NiCr6Na6O14 (space group R-3); r2SCAN (remark: another spin order may be lower); net magnetic moment 17.98 μB per formula unit
Pt2Mg3Sc3 (space group P4/mmm); r2SCAN; magnetic moment 0.00 μB/formula unit
Mg3O2Se (space group Cmcm); r2SCAN+rVV10; net moment per formula unit 0.00 μB
Mn8O (space group Fm-3m); LDA (remark: doubtful: the cell isn't fully relaxed; another spin order may be lower); total spin moment 0.89 μB per formula unit